Simulation summary

ordered SrNi<sub>2</sub>Sb<sub>0.5</sub>As<sub>1.5</sub> (P-4m2, #115)
functional: r²SCAN
n(As 4s) per atom summed over filled states: 1.7
As 4s-band center vs. E<sub>F</sub> (occupied states): -11.51 eV
n(As 4p) per atom summed over filled states: 4.1
As 4p-band center vs. E<sub>F</sub> (occupied states): -3.79 eV

TiIrPdAl (F-43m, #216)
functional: r²SCAN
n(Al 3p) per atom summed over filled states: 2.4
Al 3p-band center vs. E<sub>F</sub> (occupied states): -4.21 eV

BaGeLi2Te4 (I-42m)
functional: r²SCAN+rVV10
n(Ba 5p) per atom summed over filled states: 6.0
mean energy of the filled barium 5p states measured from the valence band edge: -13.20 eV
n(Ge 4s) per atom summed over filled states: 1.4
mean energy of the filled germanium 4s states measured from the valence band edge: -9.26 eV
n(Ge 4p) per atom summed over filled states: 2.5
n(Te 5s) per atom summed over filled states: 1.8

Ba8PtS3I4 (R-3m)
functional: r²SCAN+rVV10
n(Ba 5p) per atom summed over filled states: 6.0
Ba 5p-band center vs. E<sub>F</sub> (occupied states): -14.69 eV
n(Pt 5d) per atom summed over filled states: 9.5
Pt 5d-band center vs. E<sub>F</sub> (occupied states): -3.10 eV
n(S 3p) per atom summed over filled states: 5.4
S 3p-band center vs. E<sub>F</sub> (occupied states): -3.95 eV

ordered Zr<sub>2</sub>Sn<sub>0.5</sub>Ge<sub>0.5</sub> (P4/mcc, #124)
functional: r²SCAN
n(Zr 4d) per atom summed over filled states: 3.1
Zr 4d-band center vs. E<sub>F</sub> (occupied states): -1.33 eV
n(Sn 5s) per atom summed over filled states: 1.3
Sn 5s-band center vs. E<sub>F</sub> (occupied states): -8.01 eV
n(Sn 5p) per atom summed over filled states: 3.0
Sn 5p-band center vs. E<sub>F</sub> (occupied states): -2.90 eV

V<sub>2</sub>CoRhGe<sub>2</sub> (Pm, #6)
functional: r²SCAN
n(V 3d) per atom summed over filled states: 3.8
mean energy of the filled vanadium 3d states measured from the valence band edge: -1.63 eV
n(Co 3d) per atom summed over filled states: 7.9
mean energy of the filled cobalt 3d states measured from the valence band edge: -1.99 eV
n(Rh 4d) per atom summed over filled states: 8.3
mean energy of the filled rhodium 4d states measured from the valence band edge: -3.28 eV

Ba3Au3As2 (Cmcm)
functional: r²SCAN+rVV10
n(Ba 5p) per atom summed over filled states: 6.0
Ba 5p-band center vs. E<sub>F</sub> (occupied states): -13.72 eV
n(Au 5d) per atom summed over filled states: 9.8
Au 5d-band center vs. E<sub>F</sub> (occupied states): -4.40 eV
n(As 4s) per atom summed over filled states: 1.8
As 4s-band center vs. E<sub>F</sub> (occupied states): -10.52 eV

BaBi3 (C2/m)
functional: r²SCAN+rVV10
n(Ba 5p) per atom summed over filled states: 6.0
Ba 5p-band center vs. E<sub>F</sub> (occupied states): -14.02 eV
n(Bi 6s) per atom summed over filled states: 1.8
Bi 6s-band center vs. E<sub>F</sub> (occupied states): -10.80 eV
n(Bi 6p) per atom summed over filled states: 3.5
Bi 6p-band center vs. E<sub>F</sub> (occupied states): -2.38 eV

K<sub>2</sub>NpTe<sub>3</sub> (C2/m, #12)
functional: r²SCAN+rVV10
n(K 3p) per atom summed over filled states: 6.0
mean energy of the filled potassium 3p states measured from the valence band edge: -13.20 eV
n(Np 6d) per atom summed over filled states: 2.3
n(Np 5f) per atom summed over filled states: 4.0
mean energy of the filled neptunium 5f states measured from the valence band edge: -0.67 eV
n(Te 5s) per atom summed over filled states: 1.7

Au2GeTe (R-3m)
functional: r²SCAN
n(Te 5s) per atom summed over filled states: 1.9
Te 5s-band center vs. E<sub>F</sub> (occupied states): -11.64 eV
n(Te 5p) per atom summed over filled states: 4.3
Te 5p-band center vs. E<sub>F</sub> (occupied states): -3.49 eV

C<sub>17</sub>H<sub>15</sub>BrF<sub>3</sub>NO<sub>3</sub> (P2<sub>1</sub>, #4)
functional: r²SCAN+rVV10
n(C 2p) per atom summed over filled states: 2.8
mean energy of the filled carbon 2p states measured from the valence band edge: -4.62 eV
n(H 1s) per atom summed over filled states: 0.7
mean energy of the filled hydrogen 1s states measured from the valence band edge: -5.45 eV
n(O 2p) per atom summed over filled states: 4.5
mean energy of the filled oxygen 2p states measured from the valence band edge: -3.75 eV

Sr<sub>8</sub>InBi<sub>5</sub> (I-4, #82)
functional: r²SCAN+rVV10
n(In 5s) per atom summed over filled states: 1.7
In 5s-band center vs. E<sub>F</sub> (occupied states): -5.21 eV
n(In 5p) per atom summed over filled states: 2.5
In 5p-band center vs. E<sub>F</sub> (occupied states): -1.10 eV
n(Bi 6s) per atom summed over filled states: 1.8
Bi 6s-band center vs. E<sub>F</sub> (occupied states): -9.91 eV

AlV<sub>2</sub>Se<sub>4</sub> (Fd-3m, #227)
functional: r²SCAN
n(Al 3p) per atom summed over filled states: 1.6
n(V 3d) per atom summed over filled states: 3.7
V 3d-band center vs. E<sub>F</sub> (occupied states): -1.36 eV
n(Se 4p) per atom summed over filled states: 4.7
Se 4p-band center vs. E<sub>F</sub> (occupied states): -3.29 eV

Zn<sub>2</sub>FeSbO<sub>6</sub> (P2<sub>1</sub>/m, #11)
functional: r²SCAN+U
n(Zn 3d) per atom summed over filled states: 9.9
mean energy of the filled zinc 3d states measured from the valence band edge: -4.62 eV
n(Fe 3d) per atom summed over filled states: 5.6
mean energy of the filled iron 3d states measured from the valence band edge: -5.65 eV
n(Sb 5s) per atom summed over filled states: 0.7
mean energy of the filled antimony 5s states measured from the valence band edge: -8.53 eV

Ba2B5O9(OH) (P21/c)
functional: r²SCAN
n(Ba 5p) per atom summed over filled states: 5.9
mean energy of the filled barium 5p states measured from the valence band edge: -10.06 eV
n(H 1s) per atom summed over filled states: 0.3
mean energy of the filled hydrogen 1s states measured from the valence band edge: -6.20 eV
n(B 2p) per atom summed over filled states: 1.1
mean energy of the filled boron 2p states measured from the valence band edge: -5.11 eV

GaHf2Te4 (C2/m)
functional: r²SCAN+rVV10
n(Ga 4s) per atom summed over filled states: 1.9
Ga 4s-band center vs. E<sub>F</sub> (occupied states): -4.69 eV
n(Ga 4p) per atom summed over filled states: 1.3
n(Hf 5d) per atom summed over filled states: 2.9
n(Te 5s) per atom summed over filled states: 1.7
Te 5s-band center vs. E<sub>F</sub> (occupied states): -11.81 eV

FeHPO<sub>4</sub> (Pnma, #62)
functional: r²SCAN+U
n(O 2p) per atom summed over filled states: 5.1
mean energy of the filled oxygen 2p states measured from the valence band edge: -4.42 eV

Ag<sub>6</sub>TeS<sub>2</sub> (C2/m, #12)
functional: r²SCAN+rVV10
n(Ag 4d) per atom summed over filled states: 9.8
Ag 4d-band center vs. E<sub>F</sub> (occupied states): -4.64 eV
n(Te 5s) per atom summed over filled states: 1.8
Te 5s-band center vs. E<sub>F</sub> (occupied states): -11.87 eV
n(Te 5p) per atom summed over filled states: 4.8
Te 5p-band center vs. E<sub>F</sub> (occupied states): -3.05 eV

BiP<sub>5</sub>O<sub>14</sub> (Pnma, #62)
functional: r²SCAN
n(Bi 6s) per atom summed over filled states: 1.9
mean energy of the filled bismuth 6s states measured from the valence band edge: -6.80 eV
n(Bi 6p) per atom summed over filled states: 1.1
mean energy of the filled bismuth 6p states measured from the valence band edge: -4.83 eV
n(P 3p) per atom summed over filled states: 1.1
mean energy of the filled phosphorus 3p states measured from the valence band edge: -5.82 eV

C<sub>5</sub>H<sub>4</sub>NBr<sub>3</sub> (C2/m, #12)
functional: r²SCAN+rVV10
n(Br 4p) per atom summed over filled states: 5.2
mean energy of the filled bromine 4p states measured from the valence band edge: -1.96 eV

C<sub>15</sub>H<sub>11</sub>ClO<sub>4</sub> (P2<sub>1</sub>, #4)
functional: r²SCAN+rVV10
n(C 2p) per atom summed over filled states: 2.7
mean energy of the filled carbon 2p states measured from the valence band edge: -4.97 eV
n(H 1s) per atom summed over filled states: 0.7
mean energy of the filled hydrogen 1s states measured from the valence band edge: -5.89 eV
n(O 2p) per atom summed over filled states: 4.5
mean energy of the filled oxygen 2p states measured from the valence band edge: -4.15 eV

TiSb<sub>3</sub>(PO<sub>4</sub>)<sub>6</sub> (R3, #146)
functional: r²SCAN+U
n(Ti 3d) per atom summed over filled states: 1.8
mean energy of the filled titanium 3d states measured from the valence band edge: -6.54 eV
n(Sb 5s) per atom summed over filled states: 0.9
mean energy of the filled antimony 5s states measured from the valence band edge: -10.76 eV
n(Sb 5p) per atom summed over filled states: 1.1
mean energy of the filled antimony 5p states measured from the valence band edge: -9.23 eV

CuInZrS3 (P21/m)
functional: r²SCAN
n(Cu 3d) per atom summed over filled states: 9.7
mean energy of the filled copper 3d states measured from the valence band edge: -2.48 eV
n(In 5s) per atom summed over filled states: 1.8
mean energy of the filled indium 5s states measured from the valence band edge: -3.22 eV
n(In 5p) per atom summed over filled states: 0.9
n(Zr 4d) per atom summed over filled states: 2.7

Ti<sub>6</sub>ZnC (R-3, #148)
functional: r²SCAN
n(Ti 3d) per atom summed over filled states: 2.9
Ti 3d-band center vs. E<sub>F</sub> (occupied states): -1.36 eV
n(Zn 3d) per atom summed over filled states: 9.9
Zn 3d-band center vs. E<sub>F</sub> (occupied states): -6.88 eV
n(C 2p) per atom summed over filled states: 3.4
C 2p-band center vs. E<sub>F</sub> (occupied states): -3.79 eV